| formula | symmetry | functional | result |
|---|---|---|---|
| SnSi2Ge3 | P3m1 | SevenNet-l3i5 (machine-learned potential) | unit cell volume (6 atoms) 145.1 Å³ |
| Nb2GaN | P63/mmc | r2SCAN | conventional cell volume (8 atoms) 110.6 Å³; volume per atom 13.83 Å³ |
| BaIBr | Pnma | r2SCAN+rVV10 | unit cell volume 442.7 Å³; number of atoms in the cell 12 |
| Ni3GeSi5 | P-3m1 | r2SCAN | cell volume 241.4 Å³; number of formula units Z 2 |
| Sc3Se2S2 | C2/m | r2SCAN | cell volume (14 atoms) 312.7 Å³ |
| CaBiSe2Br | C2/m | PBEsol | volume of the conventional unit cell 589.0 Å³; number of atoms in the cell 20 |
| Ti2I3Br3 | Amm2 | rev-vdW-DF2 | unit cell volume 507.9 Å³; number of formula units Z 2 |
| V6Ta7 | R-3m | PBEsol | unit cell volume (hexagonal axes, 39 atoms) 611.3 Å³ |